Calculated properties

Compound	Symmetry	Method	Cell volume V (Z = 2) [Å³]	Volume per atom [Å³]
AlAs3In2	I-4m2	PBE	328.9	27.40